First-principles data

We ran r2SCAN+rVV10 on hexagonal Ru(101̄1)/orthorhombic CaCl₂(010) (remark: this method failed a lab check: work of separation) and found that its work of interfacial separation is 0.72 J m⁻². When hexagonal WS₂(0001)/cubic InSb(111)A is calculated with r2SCAN+rVV10, the work of interfacial separation is 0.330 J m⁻² and the shortest interfacial contact distance is 3.33 angstrom. We ran r2SCAN+rVV10 on rhombohedral Bi₂GeTe₄(0001)/cubic SrTiO₃(110) and found that its work of interfacial separation is 0.32 J m⁻², its shortest interfacial contact distance is 3.20 angstrom and its potential step due to the interface dipole is 0.10 eV. When P4/mmm NbIr(100) on I4/mmm Ba2SnO4(001) is calculated with r2SCAN+rVV10 (remark: this method failed a lab check: work of separation), the work of interfacial separation is 1.31 J m⁻². We ran r2SCAN+rVV10 on Cu(111)/PbF₂(111) (remark: this method failed a lab check: a work of adhesion's change between two substrates) and found that its work of separation (WoS) is 0.650 J m⁻², its adhesion energy Wad (capped at twice the metal's surface energy) is 0.654 J m⁻² and its wetting angle is 130 °. When CsCl-type TiTc(110)/orthorhombic Gd₃NbO₇(100) is calculated with r2SCAN+rVV10 (remark: this method failed a lab check: work of separation), the work of interfacial separation is 1.65 J m⁻². When tetragonal Mo₂N(001)/3C-Ag(100) is calculated with r2SCAN+rVV10, the work of interfacial separation is 2.49 J m⁻², the shortest interfacial contact distance is 2.35 angstrom and the Φ(Mo₂N) − Φ(Ag) is -0.51 eV. We ran r2SCAN+rVV10 on cubic TiC(100)/face-centered cubic Al(100) and found that its work of interfacial separation is 2.37 J m⁻², its shortest interfacial contact distance is 2.00 angstrom and its Φ(TiC) − Φ(Al) is 0.308 eV.